Task: estimate the PET-OMAD-S (machine-learned potential) result for Ga₂Al₂N₃Sb (space group Cmm2).
Answer: lowest optical-branch frequency at the BZ center (negative for an imaginary mode) 111.2 cm-1, mean linear thermal expansivity at 300 K 5.705 ×10⁻⁶ K⁻¹, average Grüneisen parameter at 300 K 0.902, isobaric heat capacity Cp at T = 300 K 162.48 J/(mol K) and entropy at 298.15 K 173.84 J/(mol K)

Q: What does PBEsol give for beta-TeO₃ (external pressure of 6 GPa)?
A: The lowest optical-branch frequency at the BZ center (negative for an imaginary mode) is 200.8 cm-1, the mean linear thermal expansivity at 300 K is 6.314 ×10⁻⁶ K⁻¹, the CTE perpendicular to c at 300 K is 6.602 ×10⁻⁶ K⁻¹, the c-axis coefficient of thermal expansion (CTE) at 300 K is 5.738 ×10⁻⁶ K⁻¹, the average Grüneisen parameter at 300 K is 0.876 and the isobaric heat capacity Cp at T = 300 K is 71.40 J/(mol K).

Q: What does PBEsol give for BaAgBi (space group P6̄m2)?
A: The lowest optical-branch frequency at the BZ center (negative for an imaginary mode) is 44.63 cm-1, the mean linear thermal expansivity at 300 K is 16.14 ×10⁻⁶ K⁻¹, the CTE perpendicular to c at 300 K is 12.84 ×10⁻⁶ K⁻¹, the c-axis coefficient of thermal expansion (CTE) at 300 K is 22.73 ×10⁻⁶ K⁻¹, the average Grüneisen parameter at 300 K is 1.463 and the isobaric heat capacity Cp at T = 300 K is 75.66 J/(mol K).

Task: estimate the PET-OMAD-S (machine-learned potential) result for B₅N₃P₂ (space group Imm2).
Answer: lowest optical-branch frequency at the BZ center (negative for an imaginary mode) 250.0 cm-1, mean linear thermal expansivity at 300 K 2.621 ×10⁻⁶ K⁻¹, average Grüneisen parameter at 300 K 0.763, isobaric heat capacity Cp at T = 300 K 120.0 J/(mol K) and entropy at 298.15 K 68.97 J/(mol K)

Task: estimate the PET-OMAD-S (machine-learned potential) result for GaBNP (space group Pmc2₁).
Answer: lowest optical-branch frequency at the BZ center (negative for an imaginary mode) 123.8 cm-1, mean linear thermal expansivity at 300 K 4.649 ×10⁻⁶ K⁻¹, average Grüneisen parameter at 300 K 0.924, isobaric heat capacity Cp at T = 300 K 68.36 J/(mol K) and entropy at 298.15 K 59.12 J/(mol K)

Task: estimate the PBEsol result for SiC (space group Pnnm).
Answer: lowest optical-branch frequency at the BZ center (negative for an imaginary mode) 190.8 cm-1, mean linear thermal expansivity at 300 K 2.258 ×10⁻⁶ K⁻¹, average Grüneisen parameter at 300 K 0.631, isobaric heat capacity Cp at T = 300 K 28.90 J/(mol K) and entropy at 298.15 K 19.230 J/(mol K)
As measured, SiC (phase not stated) has a Grüneisen parameter of 0.76 (high-temperature value, thermal expansion) and a heat capacity of 28.4 J/(mol K) (298 K). As measured, SiC (α, P63mc) has a linear thermal expansion coefficient of 4 10⁻⁶/K (ceramic, 298 to 973 K, sintered) and a standard entropy of 16.62 J/(mol K) (298 K).

Q: What does PBEsol give for Ba₂CaAl₂As₄ (space group C2/m)?
A: The lowest optical-branch frequency at the BZ center (negative for an imaginary mode) is 53.90 cm-1, the mean linear thermal expansivity at 300 K is 14.06 ×10⁻⁶ K⁻¹, the average Grüneisen parameter at 300 K is 1.274, the isobaric heat capacity Cp at T = 300 K is 214.92 J/(mol K) and the entropy at 298.15 K is 326.61 J/(mol K).

Q: What does PBEsol give for SrZn₂N₂ (space group P3̄m1)?
A: The lowest optical-branch frequency at the BZ center (negative for an imaginary mode) is 129.2 cm-1, the mean linear thermal expansivity at 300 K is 12.02 ×10⁻⁶ K⁻¹, the CTE perpendicular to c at 300 K is 10.95 ×10⁻⁶ K⁻¹, the c-axis coefficient of thermal expansion (CTE) at 300 K is 14.16 ×10⁻⁶ K⁻¹, the average Grüneisen parameter at 300 K is 1.641 and the isobaric heat capacity Cp at T = 300 K is 108.95 J/(mol K).

Q: What does r2SCAN give for ordered Mg₀.₅Cd₀.₅O (space group R3̄m)?
A: The lowest optical-branch frequency at the BZ center (negative for an imaginary mode) is 161.7 cm-1, the mean linear thermal expansivity at 300 K is 11.22 ×10⁻⁶ K⁻¹, the CTE perpendicular to c at 300 K is 11.84 ×10⁻⁶ K⁻¹, the c-axis coefficient of thermal expansion (CTE) at 300 K is 9.965 ×10⁻⁶ K⁻¹, the average Grüneisen parameter at 300 K is 1.718 and the isobaric heat capacity Cp at T = 300 K is 41.86 J/(mol K).

Q: What does PET-OMAD-S (machine-learned potential) give for ordered In₀.₄Al₀.₆P (space group I4̄m2)?
A: The lowest optical-branch frequency at the BZ center (negative for an imaginary mode) is 54.62 cm-1, the mean linear thermal expansivity at 300 K is 2.612 ×10⁻⁶ K⁻¹, the average Grüneisen parameter at 300 K is 0.368, the isobaric heat capacity Cp at T = 300 K is 43.14 J/(mol K) and the entropy at 298.15 K is 53.92 J/(mol K).

Task: estimate the r2SCAN result for MoAl (space group P4/nmm).
Answer: lowest optical-branch frequency at the BZ center (negative for an imaginary mode) 204.2 cm-1, mean linear thermal expansivity at 300 K 7.256 ×10⁻⁶ K⁻¹, average Grüneisen parameter at 300 K 1.584, isobaric heat capacity Cp at T = 300 K 45.56 J/(mol K) and entropy at 298.15 K 49.18 J/(mol K)

Task: estimate the PBEsol result for Sr₂Nb₂O₇ (space group C2/m).
Answer: lowest optical-branch frequency at the BZ center (negative for an imaginary mode) 84.75 cm-1, orientationally averaged electronic relative permittivity εr,∞ 3.465, average Grüneisen parameter at 300 K 0.597, isobaric heat capacity Cp at T = 300 K 215.7 J/(mol K), entropy at 298.15 K 254.8 J/(mol K) and isotropically averaged refractive index n(λ → ∞) 1.861
Measurements on Sr2Nb2O7 (Cmc21) find a heat capacity of 216.6 J/(mol K) (298.15 K), a standard entropy of 238.5 J/(mol K) (298.15 K, low-temperature heat capacity) and a refractive index of 2.06 (at 589 nm, least principal value).